Compound	Space group	Theory	Result
ZnGaAlSe3Te	P1	r2SCAN meta-GGA	unit cell volume 181.5 Å³; number of atoms in the cell 7
trigonal Zn2P2Se6	P-31m	rev-vdW-DF2	unit cell volume (Z = 1) 229.5 Å³; volume per atom 22.95 Å³
tetragonal Ti4AuZn3	P4/mmm	r2SCAN meta-GGA	unit cell volume (Z = 1) 124.8 Å³
orthorhombic ordered AlP0.75As0.25	Amm2	PW91	unit cell volume 343.4 Å³; number of atoms in the cell 16
tetragonal La2YAlO6	P4/mmm	LAK	unit cell volume (10 atoms) 137.3 Å³
Y3AuZn2	P-3m1	GGA-PBEsol	unit cell volume (6 atoms) 132.0 Å³
rhombohedral Er2GaAl3	R-3m	r2SCAN meta-GGA	unit cell volume (hexagonal axes) 347.8 Å³; number of formula units Z 3; volume per atom 19.32 Å³
monoclinic Gd3RbTl2S6	C2/m	HSE06 hybrid DFT	unit cell volume (Z = 2) 656.5 Å³
orthorhombic NbMnBe	Pnma	r2SCAN meta-GGA	unit cell volume 157.1 Å³; number of atoms in the cell 12
zinc-blende HgSe	F-43m	PET-OMat-S (machine-learned potential)	unit cell volume 246.6 Å³; number of formula units Z 4; volume per atom 30.82 Å³
Ti3N2S	P4/nmm	r2SCAN meta-GGA	unit cell volume (Z = 2) 141.0 Å³
trigonal NbCr3Al2C2	P3m1	DFT-LDA	unit cell volume 91.75 Å³; number of atoms in the cell 8
hexagonal Be2Zr	P6/mmm	GGA-PBEsol	unit cell volume 39.99 Å³; number of atoms in the cell 3
Cu2ZnSnS4	I-4	GGA-PBEsol	unit cell volume 311.0 Å³; number of atoms in the cell 16
ferberite (FeWO4)	P2/c	r2SCAN0	unit cell volume 133.0 Å³; number of atoms in the cell 12
trigonal TaZr2Si3C6	P3m1	GGA-PBEsol	unit cell volume (12 atoms) 153.1 Å³; volume per atom 12.76 Å³
CsCl-type ThBi	-	r2SCAN meta-GGA	unit cell volume (2 atoms) 61.82 Å³
orthorhombic V12CoGa3	Pmmm	r2SCAN meta-GGA	unit cell volume (Z = 1) 210.4 Å³
CsH4IF4	I-4m2	GGA-PBE	unit cell volume 510.4 Å³; number of atoms in the cell 20
rhombohedral Cu3Te2	R32	DFT-LDA	unit cell volume (hexagonal axes, 15 atoms) 278.0 Å³
monoclinic Pt4CoNiCu8	P2/m	r2SCAN meta-GGA	unit cell volume 179.4 Å³; number of atoms in the cell 14
cubic Cu3Mn5O12	Im-3	r2SCAN+U	unit cell volume (40 atoms) 369.6 Å³
triclinic Sc2CrMoN4	P1	r2SCAN meta-GGA	unit cell volume 166.1 Å³; number of formula units Z 2
monoclinic Hg7Zn24GeSe32	Cm	HSEsol	unit cell volume 3041 Å³; number of atoms in the cell 128; volume per atom 23.76 Å³
tetragonal BiNbO4	I41/amd	PET-OMAD-S (machine-learned potential)	unit cell volume (24 atoms) 372.5 Å³
HfRhPdSn	F-43m	r2SCAN-L	unit cell volume (16 atoms) 279.0 Å³; volume per atom 17.44 Å³
TiTaO4	Pc	r2SCAN+U	unit cell volume 126.0 Å³; number of atoms in the cell 12
orthorhombic TmCo2Si	Pnma	GGA-PBE	unit cell volume 232.2 Å³; number of formula units Z 4
tetragonal SnHfO2S	P4/mmm	SevenNet-0 (machine-learned potential)	unit cell volume (Z = 1) 85.72 Å³
cubic Ti3In	Pm-3m	r2SCAN meta-GGA	unit cell volume (4 atoms) 74.76 Å³
HfTiGe2O8	P-1	SCAN	unit cell volume 124.3 Å³; number of atoms in the cell 12
SrBiMnO4	C2	PBE+U	unit cell volume 420.8 Å³; number of atoms in the cell 28; volume per atom 15.03 Å³